First-principles data

- CuSr5 [P4/mmm, no. 123]: PBEsol average DOS within approximately ±0.2 eV of the Fermi level 0.967 states/eV per atom, G_VRH 9.03 GPa, VRH-averaged elastic modulus E 22.87 GPa, stiffness matrix element C11 39.83 GPa, stiffness matrix element C12 -0.70 GPa, stiffness matrix element C13 10.51 GPa
- Sc2CuC2 [C2/m], -2% uniaxial strain along [001]: r²SCAN average DOS within approximately ±0.2 eV of the Fermi level 0.337 states/eV per atom, energy relative to the unstrained structure 1.619 meV atom⁻¹, uniaxial stress (tension positive) -1.717 GPa